{"compound": "radium magnesium bismuth hydride RaMgBiH", "space_group": "P3m1", "method": "r²SCAN with spin–orbit coupling", "r2SCAN gap with the coupling [eV]": 1.40}
{"compound": "rubidium calcium indium chloride RbCaInCl6", "space_group": "P-31c", "method": "r²SCAN with spin–orbit coupling", "r2SCAN gap with the coupling [eV]": 4.56}
{"compound": "PbAlO(AsO4)", "space_group": "C2/c", "method": "r²SCAN with spin–orbit coupling", "r2SCAN gap with the coupling [eV]": 3.56}
{"compound": "TaH6C2O2Br3", "space_group": "P-1", "method": "r²SCAN with spin–orbit coupling", "r2SCAN gap with the coupling [eV]": 2.77}
{"compound": "Cs6ICl5", "space_group": "C2/m", "method": "r²SCAN with spin–orbit coupling", "r2SCAN gap with the coupling [eV]": 4.67}